First-principles data

AuAgIr2Y4C2 in I4/mmm by vdW-DF2 => unit cell volume (20 atoms) 414.9 Å³, volume per atom 20.74 Å³